BLYP run on anatase TiO2 in I4_1/amd finished: formation enthalpy = -3.19 eV per atom; vs experimental value: formation enthalpy -939.7 kJ/mol (anatase, 298 K)
PBEsol+D3(BJ) run on ordered AlSb0.5As0.5 in P-4m2, superlattice with a 4 + 4 repeat (remark: doubtful: it includes the strain energy of another functional's geometry) finished: formation enthalpy = -0.17 eV per atom
r2SCAN run on AlCu in Pnma finished: magnitude of e²qQ/h at the Al site = 5.10 MHz, position of the highest-frequency peak in the aluminum NQR spectrum = 1.51 MHz
r2SCAN run on Sn6S5Se in C2/m finished: Sn-site bond length averaged over the 6 nearest neighbours = 2.927 Å